Simulation summary

Crystal & Space group & Theory & Remark & Formation energy referenced to the P-43m phases of Cu3TaS4 and Cu3TaSe4 [meV atom⁻¹] \\
\hline
orthorhombic TaCu3Se2S2 & Cmm2 & LDA & doubtful: it includes the strain energy of another functional's geometry & -5.296 \\